DFT results

crystal  space group  system  functional  remark  result  measured
Y6Cu2N  P2_1/c  -  DFT-r2SCAN  -  plasma frequency 1.50 eV; RMS Fermi velocity 1.50 ×10⁵ m/s; ρ·λ 35.5 ×10⁻¹⁶ Ω m²; minimum plasma energy ħω_p 1.31 eV; max. plasma freq. 1.63 eV; ρλ along the most favorable axis 29.8 ×10⁻¹⁶ Ω m²  -
Se87P13 glass  -  -  r²SCAN+rVV10  a learned potential made the glass  harmonic specific heat at 100 K 0.235 J/g·K; harmonic specific heat at 150 K 0.278 J/g·K; harmonic specific heat at 200 K 0.301 J/g·K; harmonic specific heat at 250 K 0.314 J/g·K; harmonic specific heat at room temperature 0.322 J/g·K; harmonic specific heat at 400 K 0.330 J/g·K  -
LiCr3O8  C2/m  -  r²SCAN+U  -  average electron effective mass 4.50 m₀  -
V11Co  Immm  -  DFT-r2SCAN  -  bulk elastic modulus 188 GPa  -
Ti2ON2  P1  -  r²SCAN shifted to the HSE06 gap  -  zero-frequency electronic refractive index 3.01; optical permittivity ε_opt 9.06; refractive index at a wavelength of 589 nm 3.36; long-wavelength refractive-index anisotropy 0.065; birefringence at 589 nm 0.122; E_onset (direct absorption, α = 1/μm) 2.37 eV  -
X2-Y2SiO5  -  H(i) defect  r²SCAN with HSE06 band edges  -  charge-state transition level (+/−) referenced to the VBM 4.18 eV; charge-state transition level (+/−) under the CBM 2.33 eV  -
CsSb(PO4)2  P-3  V(Cs) defect  r²SCAN with HSE06 band edges  further charges may be stable  charge-state transition level (0/−) referenced to the VBM 1.77 eV; charge-state transition level (0/−) under the CBM 3.47 eV  -
BeGeAs2  I-42d  O on As's site  r²SCAN with HSE06 band edges  -  charge-state transition level (0/−) referenced to the VBM 0.57 eV; charge-state transition level (0/−) under the CBM 0.72 eV; charge-state transition level (−/2−) referenced to the VBM 0.92 eV; charge-state transition level (−/2−) under the CBM 0.37 eV  -
Rh on CdTe(110)  -  -  DFT-r2SCAN  -  γ_int 0.919 J m⁻²  -
Ba2CuTeO6  I4/mmm  -  DFT-r2SCAN  -  F_vib(50 K) 54 meV atom⁻¹; F_vib(100 K) 52 meV atom⁻¹; F_vib(200 K) 40 meV atom⁻¹; F_vib(298 K) 19 meV atom⁻¹; F_vib(600 K) -84 meV atom⁻¹; F_vib(1000 K) -277 meV atom⁻¹  -
SrGe2P2  P4_2mc  Si(P) defect  r²SCAN with HSE06 band edges  -  no-phonon line energy for electron trapping by the defect in charge state 0 0.77 eV; lattice relaxation energy for electron capture by the 0 charge state 0.23 eV; mean energy of the phonons coupled to electron capture by a center of charge 0 21 meV; Huang–Rhys factor (lower bound) for electron capture in the 0 charge state 11.1; classical CC-diagram barrier to nonradiative electron trapping by a defect of charge 0 0.31 eV; vertical emission energy for radiative electron capture by the 0 state 0.54 eV  -
As2Se5  Fdd2  -  DFT-r2SCAN  -  density 3.88 g/cm3; formation energy ΔEcp relative to the most competing phases 30 meV atom⁻¹; cohesive energy Ec 2.70 eV/atom  As2Se5 (amorphous, glass): density 4.53 g/cm³